First-principles data

compound; symmetry; case; method; remark; result
TlBS2; R-3m; -; r2SCAN meta-GGA; -; "vibrational free energy (50 K) 53 meV/atom; vibrational free energy (100 K) 48 meV/atom; vibrational free energy (200 K) 29 meV/atom; vibrational free energy (298 K) 1 meV/atom; vibrational free energy (600 K) -121 meV/atom; vibrational free energy (1000 K) -340 meV/atom"
MnP-type ZrTe; Pnma; -; r2SCAN, with independent particles; -; "film's extinction coefficient k at 365 nm 1.88; film's refractive index n at 365 nm 2.71"
Cd1 Ni1 O6 Te2; P1; -; r2SCAN+U; -; "electron mass (at 17° from [01−1]) 1.6 m_e; electron mass (at 4° from a) 2.3 m_e; electron mass (at 18° from the normal to the ab plane) 3.8 m_e"
Co3 Rh3 V2; Pmmm; -; r2SCAN meta-GGA; -; "permittivity at 633 nm (ε1) -3.4; permittivity at 633 nm (ε2) 47"
Fe4 Sc1 Zr1; F4̄3m; -; r2SCAN meta-GGA; -; "shear modulus 81 GPa; Young's modulus 201 GPa"
ordered zinc-blende InGaAs₂; -; migration of the helium interstitial, neutral charge state; RPA+ on HSE06's orbitals; The program warned of gap_may_close; migration barrier (within the (0 0 1) plane) 0.49 eV
Fe1 Ru1 Sb4; P2/m; -; r2SCAN meta-GGA; -; "electrons per atom (filled shells, Fe 3d) 7.0; band centre from the Fermi level (filled shells, Fe 3d) -1.99 eV; electrons per atom (filled shells, Ru 4d) 7.6; band centre from the Fermi level (filled shells, Ru 4d) -2.42 eV; electrons per atom (filled shells, Sb 5s) 1.7; band centre from the Fermi level (filled shells, Sb 5s) -9.47 eV"
Al1 K2 Rb1 Sb2; Ibam; -; r2SCAN+rVV10; -; volume 38.5 Å³/atom
Ag3 Cl8 Hf1; C222; -; r2SCAN+rVV10; -; volume 24.8 Å³/atom
Rb₂HPO₄·2H₂O; P2₁/c; -; r2SCAN with spin–orbit coupling; -; "valence spin splitting 0.00 meV; valence spin splitting coefficient α 0.00 eV Å; conduction spin splitting 0.00 meV; conduction spin splitting coefficient α 0.00 eV Å"
Nb6 Pd1 W1; I4/mmm; -; r2SCAN meta-GGA; -; volume 17.3 Å³/atom
Cu1 Mo1 O3; R3̄m; -; r2SCAN+U+rVV10; -; "density 4.44 g/cm³; energy above competing phases 187 meV/atom"
Mg1 O3 Zn2; Imm2; chromium on the magnesium site (CrMg); HSE06 hybrid DFT; further charges may be stable; "transition level above valence band (+2/+1) 1.57 eV; transition level below conduction band (+2/+1) 1.63 eV; transition level above valence band (+1/0) 3.03 eV; transition level below conduction band (+1/0) 0.18 eV"
Ca2 Mg1 Pt4 Sb3; P4̄m2; -; r2SCAN meta-GGA; -; "electrons per atom (filled shells, Pt 5d) 9.3; band centre from the Fermi level (filled shells, Pt 5d) -3.60 eV; electrons per atom (filled shells, Sb 5s) 1.7; band centre from the Fermi level (filled shells, Sb 5s) -10.35 eV; electrons per atom (filled shells, Sb 5p) 3.8; band centre from the Fermi level (filled shells, Sb 5p) -4.09 eV"
Si–amorphous Zr₀.₇La₀.₃O₁.₈₅ interface; -; -; dielectric-dependent PBE0; "a learned potential made the glass; this method failed its lab check"; calculated insulator gap 5.725 eV
antifluorite sodium selenide; Fm3̄m; -; r2SCAN+rVV10; -; "shear modulus 17 GPa; Young's modulus 42 GPa"
Hg0.5Zn0.5S0.4375Te0.5625/CdSe0.8125S0.1875 heterojunction on a (110) CdSe0.8125S0.1875 substrate; -; -; HSE06 with spin–orbit coupling; -; "electron barrier from the first layer into the second 0.100 eV; hole barrier from the first layer into the second 0.648 eV; calculated first layer's gap 0.736 eV; calculated second layer's gap 1.485 eV"
post-perovskite Fe2O3; Cmcm; -; r2SCAN meta-GGA; -; longest distance from Fe to its first shell of neighbours 2.567 Å
HfPd6Al; Cmmm; P4/mmm order; r2SCAN meta-GGA; -; density of states within about 0.4 eV of the Fermi level 0.415 states/eV per atom
Sr₂As₂O₇ (strontium pyroarsenate); C2/m; (111̄) surface; r2SCAN meta-GGA; perhaps lowered by a distortion; surface energy 0.63 J/m2
Co2 Se4 V1; C2/m; -; r2SCAN meta-GGA; -; "states at the Fermi level per eV per atom of its element (Co 3d) 0.42; states at the Fermi level per eV per atom of its element (V 3d) 0.78; states at the Fermi level per eV per atom of its element (Se 4p) 0.20"
Ge6 Mg1 Mn6; Cmmm; -; r2SCAN meta-GGA; -; "density 6.69 g/cm³; energy above competing phases 57 meV/atom; cohesive energy 3.54 eV/atom; states at Fermi level 0.37 per eV per atom"
Ni1 Pd2 V1; I4/mmm; -; r2SCAN meta-GGA; -; "field gradient Vzz (V) 0.11 ×10²¹ V/m²; field gradient's asymmetry (V) 0.25; quadrupole coupling size (V) 0.142 MHz; highest NQR line (V) 0.030 MHz; field gradient Vzz (Ni) -5.93 ×10²¹ V/m²; field gradient's asymmetry (Ni) 0.21"
Au1 La2 Ni1; Pmc2₁; -; r2SCAN meta-GGA; -; "colour CIELAB (L*) 80; colour CIELAB (a*) 4; colour CIELAB (b*) 3; colour CIELAB (C*) 5"